First-principles data

Calculations on La3SbBiAs (C2/c) with WC yield a unit cell volume (24 atoms) of 782.1 Å³ and a volume per atom of 32.59 Å³.

With r²SCAN, we obtain for Zr3Mn2Rh (P4/mmm, tetragonal) a unit cell volume of 109.9 Å³, a number of atoms in the cell of 6 and a volume per atom of 18.32 Å³.

With PBE+rVV10L, we obtain for RuSe2 (Pa-3, cubic) a unit cell volume of 213.6 Å³ and a number of atoms in the cell of 12.

With r²SCAN, we obtain for Cs2CuO2 (Immm, orthorhombic) a unit cell volume of 197.7 Å³, a number of formula units Z of 2 and a volume per atom of 19.77 Å³.

With PBEsol, we obtain for TlGeI3 (Pnma, orthorhombic) a unit cell volume (20 atoms) of 696.2 Å³.

With rev-vdW-DF2, we obtain for ZrTeS (P3m1, trigonal) a unit cell volume (3 atoms) of 79.02 Å³.

With r²SCAN, we obtain for NdCoGe3 (I4mm, tetragonal) a unit cell volume of 181.1 Å³ and a number of formula units Z of 2.

Calculations on Y4HfRh5 (P4/mmm) with r²SCAN yield a unit cell volume of 193.8 Å³ and a number of atoms in the cell of 10.

Calculations on BiInSe3 (Pnma, orthorhombic) with r2SCAN+rVV10 yield a unit cell volume of 547.0 Å³ and a number of atoms in the cell of 20.

Calculations on Ag2ZnRuO4 (C2/m, monoclinic) with r²SCAN yield a unit cell volume (Z = 4) of 396.5 Å³ and a volume per atom of 12.39 Å³.

Calculations on MgCdPb2O4 (Pm, monoclinic) with WC yield a unit cell volume of 143.8 Å³ and a number of formula units Z of 1.

Calculations on Lu2S3O (Cm, monoclinic) with r²SCAN yield a unit cell volume of 237.6 Å³, a number of atoms in the cell of 12 and a volume per atom of 19.80 Å³.